DFT results

orthorhombic Cl$_3$NaV in Cmcm was studied in r2SCAN+U+rVV10, where its ΔH$_f$ equals -1.68 eV atom⁻¹.

Within DFT-r2SCAN, tetragonal Cl$_7$Cs$_3$Sr$_2$ in I4/mmm is found to have a magnetization M of 0.00 μB/atom.

BaCa3Zr4O12 in R-3 was studied in DFT-r2SCAN, where its V/N equals 13.5 Å³/atom.

Within DFT-r2SCAN, monoclinic B$_4$N$_4$P$_4$Se$_3$ in Cm is found to have a ΔH$_f$ of -0.76 eV atom⁻¹.

Within DFT-r2SCAN, hexagonal BaLi$_5$ in P6/mmm is found to have a ΔH$_f$ of 0.01 eV atom⁻¹.

trigonal CaGaGeH in P3m1 was studied in DFT-PBEsol, where its elastic stiffness coefficient c$_{44}$ equals 39.42 GPa, its ν$_H$ equals 0.194, its polycrystalline longitudinal elastic wave velocity v$_l$ equals 5.025 km/s, its S-wave velocity of the polycrystalline material equals 3.096 km/s and its Debye temperature from elastic wave velocities equals 395.7 K.

orthorhombic BO$_4$P in I222 (+1.5% axial strain in the [100] direction) was studied in PBE+D3(BJ), where its electron effective mass m* equals 0.59 mₑ.

Within HSE06@PBE, rhombohedral LaO$_3$Y in R-3c is found to have a theoretical lowest direct bandgap of 5.983 eV.

Mo2N in I41/amd was studied in DFT-PBE, where its mass density equals 9.41 g/cm3, its ΔE vs. competing phases equals 8 meV per atom, its cohesion energy equals 6.23 eV atom⁻¹ and its Fermi-level density of states equals 0.77 per eV per atom. When it is measured, the density is 9.3 g/cm³ (β, tetragonal).

monoclinic Li$_2$O$_3$Ti in C2/m was studied in DFT-HSE06, where its magnetization M equals 0.00 μB/atom.

Within r2SCAN+rVV10, KMo3S3 in P63/m (wavelength: 633, thickness: 10) is found to have a lowest plasma energy ħω_p over all polarisations of 0.03 eV, an intermediate-to-maximum principal plasma frequency ratio of 0.01, a transparency bandwidth above the lowest plasmon energy of 1.19 eV, a reflectance (633 nm) of 34 %, a plasmonic quality factor −ε$_1$/ε$_2$ at 633 nm of 0.00 and a L* of 67.

Within DFT (LDA), cubic Br$_3$INa$_4$ in Pm-3m is found to have an extraordinary minus ordinary refractive index of 0.000.